Calculated properties

Calculations on U2Pt2Sn intermetallic (P42/mnm) with DFT (r2SCAN) (remark: the magnetic order is undecided) yield a total spin moment per formula unit of 0.09 μB. Calculations on AsTe3 (R-3m) with r2SCAN+rVV10 yield a total spin moment per formula unit of 0.00 μB. Calculations on Hf9Si8N16 (P31m) with DFT (r2SCAN) yield a total spin moment per formula unit of 0.00 μB. Calculations on La3Ga2Al3O12 (lanthanum gallium aluminum oxide) (I41/acd) with DFT (r2SCAN) yield a total spin moment per formula unit of 0.00 μB. With r2SCAN+rVV10, we obtain for GeS (Cmcm) a total spin moment per formula unit of 0.00 μB. With r2SCAN+rVV10, we obtain for Nb3C14Te6 (P-6) (remark: the magnetic order is undecided) a total spin moment per formula unit of 2.96 μB. With r2SCAN+rVV10, we obtain for NaHfSeS (R-3m) a total spin moment per formula unit of 0.00 μB. Calculations on Cr3Si-type AlNb3 with vdW-DF-cx yield a total spin moment per formula unit of 0.00 μB. With r2SCAN+rVV10, we obtain for Tl2S (thallium sulfide) (Fd-3m) a total spin moment per formula unit of 0.00 μB. With PBE+D3, we obtain for TaNbO5 (tantalum niobium oxide) (Pmn21) a total spin moment per formula unit of 0.00 μB. With DFT (r2SCAN), we obtain for La4Sn5Si2 (Pmm2) a total spin moment per formula unit of 0.00 μB. With r2SCAN-L, we obtain for Mo2Co3Ni (P-6m2) (remark: another spin order may be lower) a total spin moment per formula unit of 3.99 μB. With DFT-PBE, we obtain for CsSmCdSe3 (cesium samarium cadmium selenide) (Cmcm) (remark: 4f moments left out) a total spin moment per formula unit of 0.00 μB. Calculations on Ta2H3 (tantalum hydride) (Pn-3m) with DFT (r2SCAN) yield a total spin moment per formula unit of 0.00 μB. With r2SCANh, we obtain for HgYBaLi5Sb4 (P3m1) a total spin moment per formula unit of 0.00 μB. With DFT (r2SCAN), we obtain for Sc2Zr3HgB8Bi (P3m1) a total spin moment per formula unit of 0.00 μB.